Calculations on Y6PdBi2 in P-62m, #189 with r2SCAN+rVV10 yield a per-atom electron population of the occupied Bi(6p) states of 3.8 and an occupied Bi 6p band center relative to the Fermi level of -3.14 eV.
With LAK, we obtain for body-centered cubic tantalum (remark: doubtful: it includes the strain energy of another functional's geometry) an energy relative to the Cccm phase of -61.29 meV per atom.
Calculations on HgCd2SeS2 in Cmc21 with HSE06+SOC yield an intrinsic a-axis thermopower at 900 K of -586 μV/K, an undoped b-axis Seebeck coefficient at 900 K of -575 μV/K and a thermoelectric power of the undoped crystal parallel to the c axis at 900 K of -606 μV/K.
With r2SCAN, we obtain for BaLaCuO2(BO3) in P4bm, #100 an in-plane (ab) electron effective mass of 0.67 m₀ and an electron m* (∥ c) of 48 m₀.